- Chevrel-phase YMo₆S₈: r2SCAN unit-cell volume (hexagonal axes, 45 atoms) 819.0 Å³, volume per atom 18.20 Å³
- Sr₄CaGaSi₂ [I4/mcm]: r2SCAN unit-cell volume 1042 Å³, number of formula units Z 4, volume per atom 32.57 Å³